Crystal, Space group, Functional, Result
HfNiSi₃Ta, "Amm2, no. 38", PBEsol+DMFT, electronic heat capacity coefficient γ 8.112 mJ/(mol K²)
As₂BaCr₂, "I4/mmm, no. 139", r2SCAN, heat capacity at constant pressure at 300 K 123.0 J/(mol K); specific heat at 300 K 0.314 J/(g K); electrons part of heat capacity 2.0 J/(mol K)
AgAs₂LaZn, "P3m1, no. 156", "a learned potential, harmonic, at constant volume, without any electrons' part, on a structure that the potential relaxed and DFT didn't", harmonic heat capacity at 298 K by a learned potential 120.0 J/(mol K)
Rb2PaO4, I4/mmm, r2SCAN, energy above hull 72 meV/atom; cohesive energy 5.41 eV/atom; states at Fermi level 0.23 per eV per atom; unenhanced Sommerfeld coefficient 3.78 mJ/(mol K²); density 5.62 g/cm³; formation energy with spin-orbit coupling -2.704 eV/atom